Calculated properties

[r2SCAN+rVV10] TaRuS4 in #38: energy above hull = 97 meV/atom, cohesive energy = 5.43 eV/atom, states at Fermi level = 0.32 per eV per atom, unenhanced Sommerfeld coefficient = 4.56 mJ/(mol K²), density = 6.11 g/cm³, formation energy with spin-orbit coupling = -0.873 eV/atom